Simulation summary

NaLi2Sb (space group Fm-3m), at 2.5 GPa / GGA-PBEsol / lowest q = 0 optical phonon frequency ν_opt (minus sign if imaginary): 159.8 1/cm / average lattice thermal conductivity at 300 K: 5.359 W/mK / average lattice thermal conductivity of the isotopically pure crystal at 300 K: 5.570 W/mK
SrTeBr (space group P4/nmm) / r2SCAN+rVV10 / cell volume per atom: 31.7 Å³ per atom
BaGd (space group Pm-3m), +1% biaxial strain in the (001) plane / r²SCAN / calculated band-gap energy: 0.00 eV
YMn2P2 (space group I4/mmm) / r²SCAN / site magnetic moment (max.): 2.89 μ_B / volume magnetization μ0M: 0.00 T / abs(P(EF)): 0.0 % / lowest energy among non-FM spin configurations, referenced to FM: -17 meV per magnetic atom
LaCuAl3 (space group I4mm) / r²SCAN / crystal density: 4.80 g/cm^3 / E_compound − E_competing phases: -31 meV atom⁻¹ / crystal binding energy relative to isolated atoms: 4.23 eV per atom / density of states at the Fermi energy: 0.27 per eV per atom
InGaP2 (space group P3m1), +2.4% uniaxial strain along [0001] / GW (G₀W₀@PBE) / calculated lowest direct bandgap: 1.261 eV [experiment: unstrained Ga0.5In0.5P (alloy, F-43m): band gap = 1.9 eV (298 K, direct, random alloy (disordered Ga/In))]
α-zirconium diantimonide / r²SCAN / magnetization M: 0.00 μ_B/atom
W2Nb (space group I4/mmm) / GGA-PBEsol / lowest q = 0 optical phonon frequency ν_opt (minus sign if imaginary): 160.1 1/cm / ρab (phonon-limited, 300 K): 3.203 uOhm cm / phonon-limited resistivity along the c axis at 300 K: 3.854 uOhm cm / total EPC strength λ: 0.164 / electronic mean free path ℓ at 300 K: 28.69 nm
BaBe2S3 (space group Cmcm) / r²SCAN / E_compound − E_competing phases: 14 meV atom⁻¹
Cs5AuBi2 (space group R-3m) / HSE / calculated minimum direct energy gap: 1.57 eV
CaU4O13 (space group P-1), non-spin-polarized / r²SCAN / crystal density: 7.50 g/cm^3 / crystal binding energy relative to isolated atoms: 6.63 eV per atom
CaMo2B6 (space group R-3m) / GGA-PBE / bulk modulus B: 214 GPa
NaPb2SbS4 (space group Fmm2) / r²SCAN / calculated minimum direct energy gap: 0.97 eV
titanium disilicide (space group Immm) / SevenNet-l3i5 (machine-learned potential) / lowest q = 0 optical phonon frequency ν_opt (minus sign if imaginary): 219.3 1/cm
Rh3TlC (space group Pm-3m) / r²SCAN / cell volume per atom: 13.9 Å³ per atom
LiMgGaF6 (space group P-31c) / GGA-PBE / E_form: -3.00 eV per atom